Computed values

Crystal; Space group; Theory; Remark; K0 [GPa]
CaLaNi2As2; P-3m1, No. 164; PET-OMat-S (machine-learned potential); -; 79
ReRuFeAl; F-43m, No. 216; r2SCAN; doubtful; 233